Compound  Symmetry  Method  Result
hexagonal Nb₂Mn₃Pd  P6₃/mmc  PBEsol  unit-cell volume (Z = 2) 160.8 Å³; volume per atom 13.40 Å³
monoclinic CdHg₂MgSSe₃  Pm  PET-OMat-S (machine-learned potential)  unit-cell volume 228.4 Å³; number of formula units Z 1; volume per atom 28.55 Å³
orthorhombic Mg₃Rh₂Ag  Cmmm  r2SCAN  unit-cell volume (Z = 2) 186.7 Å³
CaC2-type LuC2  I4/mmm  r²SCAN+D4  unit-cell volume 75.54 Å³; number of atoms in the cell 6
orthorhombic ScMnSi  Pnma  r2SCAN  unit-cell volume (12 atoms) 198.4 Å³
hexagonal erbium  P6₃/mmc  PET-OMat-S (machine-learned potential)  unit-cell volume 61.86 Å³; number of atoms in the cell 2; volume per atom 30.93 Å³
skippenite (Bi2TeSe2)  R-3m  r²SCAN+rVV10  unit-cell volume (hexagonal axes) 464.1 Å³; number of atoms in the cell 15
orthorhombic Ge₂SSe  Pmc2₁  rev-vdW-DF2  unit-cell volume 178.5 Å³; number of atoms in the cell 8
tetragonal Hf₄RhAu  P4/mmm  r2SCAN  unit-cell volume 116.9 Å³; number of atoms in the cell 6
cubic Tl₆AlGaPtO₈  F4̄3m  r2SCAN  unit-cell volume (68 atoms) 1091 Å³
tetragonal Sc₂C₃  I4/mmm  r2SCAN  unit-cell volume 115.1 Å³; number of atoms in the cell 10
tetragonal Sc₄WRu₅  P4/mmm  r2SCAN  unit-cell volume (10 atoms) 159.9 Å³
cubic Cr₄AgZnSe₈  F4̄3m  LDA  unit-cell volume 1107 Å³; number of formula units Z 4
In2SnGeSe4  P2/m  r2SCAN  unit-cell volume 199.6 Å³; number of formula units Z 1; volume per atom 24.95 Å³
orthorhombic W₅Os₉Ga₂B₄  Cmmm  r2SCAN  unit-cell volume (Z = 2) 510.8 Å³; volume per atom 12.77 Å³
PbZnSSe  P4/mmm  PET-OMat-S (machine-learned potential)  unit-cell volume 96.55 Å³; number of atoms in the cell 4